{"formula": "KZnP", "sg": "P63/mmc, No. 194", "xc": "PBEsol, with HSE06's band energies", "electron mobility weighted by the density-of-states effective mass to the power 3/2 [cm²/Vs]": 38, "c-axis electron mobility (tetragonal, trigonal or hexagonal) [cm²/Vs]": 250, "electron valley factor": 0.90}